DFT results

Task: estimate the PBEsol result for In2PSb (R3m).
Answer: cell volume (hexagonal axes) 358.1 Å³ and number of formula units Z 3

Q: What does PBEsol give for FeCo4Ni8 (C2/m)?
A: The cell volume (Z = 2) is 271.7 Å³.

Q: What does r²SCAN+U give for ZnMnTi2O6 (R3)?
A: The cell volume (hexagonal axes, 30 atoms) is 318.9 Å³.

Task: estimate the PBEsol result for Zn2HgS3 (P3m1).
Answer: cell volume 254.3 Å³ and number of formula units Z 2

Q: What does r2SCAN give for barite (BaSO4)?
A: The cell volume (24 atoms) is 348.5 Å³.

Task: estimate the PET-OMAD-S (machine-learned potential) result for CaAl2C2 (P-3m1).
Answer: cell volume (5 atoms) 64.15 Å³

Q: What does r2SCAN give for MgAg2Zn9 (P6/mmm)?
A: The cell volume is 186.6 Å³, the number of atoms in the cell is 12 and the volume per atom is 15.55 Å³.

Task: estimate the LDA result for NbMo2CrN4 (P-3m1).
Answer: cell volume (Z = 1) 75.35 Å³

Task: estimate the HSE06+D3(BJ) result for ScSbS3 (P21/m).
Answer: cell volume 220.4 Å³, number of atoms in the cell 10 and volume per atom 22.04 Å³

Task: estimate the LDA result for Sc2Au (Pnma).
Answer: cell volume 239.5 Å³ and number of formula units Z 4

Q: What does PBEsol give for A15 Ti3Ir?
A: The cell volume is 121.7 Å³ and the number of formula units Z is 2.

Task: estimate the r2SCAN result for FeGa2Se4 (P-42m).
Answer: cell volume (Z = 1) 169.7 Å³